crystal; symmetry; case; method; remark; result; observed
Cu2ZnI4; I-4, No. 82; -; r²SCAN+rVV10; -; net magnetization 0.0 Bohr magnetons per atom; -
sphalerite (zinc(II) sulfide); -; ε_biax = +3% in the (001) plane; GW (G0W0@PBE); -; calculated band gap Eg 3.1 eV; unstrained ZnS (β, zincblende, F-43m): band gap 3.84 eV
Cs2AlIO6; Fm-3m, No. 225; -; r²SCAN+rVV10; -; "D_calc 6.47 g cm⁻³; E_coh per atom 3.59 eV per atom; Fermi-level density of states 0.088 per eV per atom"; -
HfPtSn; F-43m, No. 216; -; r²SCAN+rVV10; -; formation energy from the elements -1.1 eV per atom; -
chalcopyrite cadmium germanium diphosphide; -; -; DD-r²SCANH with spin-orbit coupling; -; calculated band gap Eg 1.7 eV; band gap 1.72 eV (chalcopyrite, 298 K, direct)
NaCrSe2; R-3m, No. 166; -; DFT-HSE06; -; calculated smallest valence-to-conduction band separation at the same k-point 2.06 eV; -
SO3 (sulfuric anhydride); P21/c, No. 14; -; DFT-HSE06; -; calculated band gap Eg 7.5 eV; -
GaAl2P3; I-4m2; -; DFT-PBE; -; formation energy from the elements -0.6 eV per atom; -
CaCu5-type LaCu5; P6/mmm, No. 191; -; DFT (LDA); -; formation energy from the elements -0.1 eV per atom; formation enthalpy -75.7 kJ/mol, or -0.131 eV/atom (298 K)
Sr2AlSn5; P4/mmm, No. 123; -; r²SCAN, from the optical spectrum; -; plasma frequency ωp of the free electrons 6.33 eV; -
MgNiFeO4; Imma, No. 74; -; r²SCAN+U; -; formation energy from the elements -1.7 eV per atom; -
KSrCoH6; P63mc, No. 186; -; DFT-PBE; -; calculated smallest valence-to-conduction band separation at the same k-point 2.31 eV; -
tetragonal barium dioxide; -; -; vdW-DF2; -; lowest optical-branch frequency at the BZ center (negative for an imaginary mode) 126.0 cm^-1; -
Ra4AuHg2Tl; R-3m, No. 166; -; PBEsol with the coupling to phonons; -; linear specific heat coefficient 18.49 mJ/(mol K²); -
Nb6Si2B; P-62m, No. 189; -; DFT-r2SCAN; -; "D_calc 7.39 g cm⁻³; energy relative to the most stable decomposition products 125 meV atom⁻¹; E_coh per atom 6.54 eV per atom; Fermi-level density of states 0.94 per eV per atom"; -
Lu3BiV4O16; P-4m2; -; DFT-r2SCAN; -; cell volume per atom 13 Å^3/atom; -
Cd3SiO5 (cadmium oxyorthosilicate); R3m, No. 160; -; DFT-r2SCAN; -; CBM effective mass 0.39 mₑ; -
MgAl2H8; P1; -; vdW-DF-cx; -; "D_calc 1.32 g cm⁻³; energy relative to the most stable decomposition products 55 meV atom⁻¹"; MgAl2H8 (P-3m1): density 1.1 g/cm³
WS2 (tungsten disulphide); -; sheet; HSE06+SOC; -; calculated direct band gap 2.217 eV; -
ZrTa2B6; R-3m; -; DFT-PBE; -; "DOS within ~0.4 eV of EF 0.256 states/eV per atom; shear modulus (VRH average) 215.0 GPa; E_Hill 514.5 GPa; ω_max(Γ) of the simulation cell 786.0 cm^-1; νH 0.197; polycrystalline P-wave velocity 7.529 km s⁻¹"; -
4H-SiC crystal grown in hydrogen (10^−1 bar, 2200 °C, anion share 0.9) with Al incorporated at 10^20.5 cm⁻³; -; -; r²SCAN; hydrogen from H2 or its compound with the anion, whichever gives it the lower chemical potential; "base-10 logarithm of the hole concentration per cm³ 20.50; acceptor energy level 0.160 eV; dopant supersaturation -0.138 eV"; -
Ba3WO6 (tribarium tungstate); Fm-3m, No. 225; -; DFT-HSE06; -; "calculated smallest valence-to-conduction band separation at the same k-point 4.15 eV; D_calc 6.66 g cm⁻³"; -
Zr2TiMoGe2; Immm, No. 71; -; DFT-r2SCAN; -; calculated band gap Eg 0.0 eV; -
SrAlO(BO3); P212121, No. 19; -; DFT-r2SCAN; -; cell volume per atom 11 Å^3/atom; -